SmPtGe₂ (space group Immm, No. 71) by DFT (r2SCAN) -> volume of the conventional unit cell 633.0 Å³, number of atoms in the cell 32
C14 ZrV₂ by DFT (r2SCAN) -> unit-cell volume 196.9 Å³, number of formula units Z 4
Sr2AlGaP4O16 (space group C2/m) by SevenNet-0 (machine-learned potential) -> cell volume (48 atoms) 630.8 Å³, volume per atom 13.14 Å³
Ga₅AlP₄Sb₂ (space group Pmm2, No. 25) by MACE-MPA-0 (machine-learned potential) -> unit cell volume 281.2 Å³, number of formula units Z 1
AuCu3-type LaPd₃ by optB88-vdW -> volume of the conventional unit cell (Z = 1) 75.44 Å³
MgYAl₄ (space group Immm, No. 71) by PET-OMAD-S (machine-learned potential) -> volume of the unit cell 233.4 Å³, number of atoms in the cell 12
Ta₂WCN₂ (space group Amm2, No. 38) by PET-MAD-S 1.6 (machine-learned potential) -> unit-cell volume (12 atoms) 137.2 Å³
NiCu₂Al (space group Cmmm, No. 65) by DFT (PBE) -> conventional cell volume 98.30 Å³, number of atoms in the cell 8